Computed values

We ran r2SCAN on cristobalite-type BPO4 (space group #82) and found that its mean electron effective mass is 0.57 m_e.